Calculated properties

| Compound | Symmetry | Method | Result |
|---|---|---|---|
| Zr2P | P-62m | RPBE | unit-cell volume (Z = 3) 171.5 Å³ |
| PuAs | Fm-3m | MS1 | unit-cell volume (8 atoms) 192.8 Å³ |
| 312 MAX phase Ti3C2Ge | - | DFT-PBE | conventional cell volume 148.6 Å³; number of atoms in the cell 12 |
| AlZr | Pnma | DFT (LDA) | unit cell volume (8 atoms) 148.7 Å³; volume per atom 18.58 Å³ |
| Zn2CuRu | P4/mmm | DFT (LDA) | conventional cell volume (4 atoms) 49.25 Å³ |
| Sn2Si2CGe3 | Cm | SCAN+rVV10 | volume of the conventional unit cell (16 atoms) 339.8 Å³ |
| AlIn2PSb2 | P1 | PET-OMat-S (machine-learned potential) | cell volume V 183.8 Å³; number of atoms in the cell 6 |
| CuHgSCl | Pmma | r²SCAN+rVV10 | volume of the conventional unit cell (16 atoms) 353.6 Å³ |
| NiPdCoMn | Pmm2 | MACE-MPA-0 (machine-learned potential) | cell volume V (Z = 1) 51.64 Å³; volume per atom 12.91 Å³ |
| Ta2Nb3P5 | C2/m | DFT-r2SCAN | cell volume (20 atoms) 325.8 Å³; volume per atom 16.29 Å³ |
| Ba3Pb2 | P43212 | PET-OMAD-S (machine-learned potential) | volume of the unit cell (Z = 4) 795.5 Å³ |
| Ge2Sb2S5 | Cm | rev-vdW-DF2 | cell volume 438.7 Å³; number of atoms in the cell 18 |
| L10 PdFe | - | MEAM (force field) | unit-cell volume 27.30 Å³; number of atoms in the cell 2; volume per atom 13.65 Å³ |
| Ba6As2IBr3 | C2/m | r²SCAN+rVV10 | unit-cell volume (24 atoms) 904.1 Å³; volume per atom 37.67 Å³ |
| CuPr2CsTe4 | Cmcm | DFT-PBE | unit-cell volume 1158 Å³; number of formula units Z 4; volume per atom 36.19 Å³ |
| MoLiSO | R3m | DFT-PBEsol | unit cell volume (hexagonal axes, 12 atoms) 141.2 Å³; volume per atom 11.76 Å³ |
| rock-salt CdS | Fm-3m | r²SCAN+SOC | cell volume (8 atoms) 162.1 Å³ |
| TiGe2C3 | P63mc | PET-MAD-S 1.6+D3(BJ) (machine-learned potential) | unit cell volume 147.3 Å³; number of formula units Z 2 |
| VScSi2 | Pmn21 | WC | unit cell volume 121.4 Å³; number of atoms in the cell 8 |
| CdCsCO3F | P-6m2 | PBEsol+D3(BJ) | volume of the unit cell (Z = 1) 106.1 Å³ |
| AlBN2 | P-6m2 | rev-vdW-DF2 | unit cell volume (Z = 1) 49.42 Å³ |
| AuCaAs | P63/mmc | DFT-PBE | conventional cell volume (Z = 2) 139.0 Å³ |
| ZnSiN2 | R-3m | DFT-r2SCAN | unit-cell volume (hexagonal axes) 102.4 Å³; number of atoms in the cell 12 |
| GeBi2Te4 | I-4m2 | SevenNet-l3i5 (machine-learned potential) | unit cell volume 478.2 Å³; number of formula units Z 2; volume per atom 34.16 Å³ |